crystal & symmetry & case & method & remark & result \\
\hline
Mo (molybdenum) & - & - & r²SCAN & - & 400–700 nm absorption cross section per volume of a sphere in water in the small-particle limit 8.7 μm²/μm³; 700–1350 nm absorption cross section per volume of a sphere in water in the small-particle limit 4.6 μm²/μm³ \\
tetragonal Al2Cu4TiZn & No. 123 & - & r²SCAN & - & DOS at the Fermi level 0.39 per eV per atom \\
fergusonite lutetium orthoniobate & No. 15 & - & HSE06+BSE & doubtful & binding energy of the lowest zero-momentum exciton 0.833 eV; EX (lowest bright state) 4.979 eV; refractive index at λ = 589 nm from the Bethe–Salpeter equation 2.240 \\
Au5Sn & R32 & +3% biaxial strain in the (0001) plane & r²SCAN & doubtful: the k-mesh, or the interpolation on it, may be too coarse & DOS within ~0.2 eV of EF 0.321 states/eV per atom; strain energy 12.56 meV/atom \\
rhombohedral GePbTe2 & No. 166 & - & r2SCAN+rVV10 shifted to the HSE06 gap & - & n⊥c (λ = 589 nm) 5.45; index of refraction along c at a wavelength of 589 nm 5.44 \\
BaHgPb & P63/mmc & - & HSE06 & doubtful: it includes the strain energy of another functional's geometry & E_form -0.60 eV atom⁻¹ \\
monoclinic Cu5S7Sn2 (001) & No. 5 & terminated by a half layer of Cu, with S beneath & r²SCAN & - & E_vac − EF 5.63 eV \\
orthorhombic Nb5Ta & No. 65 & - & HSE06 & - & calculated E_gap 0.00 eV \\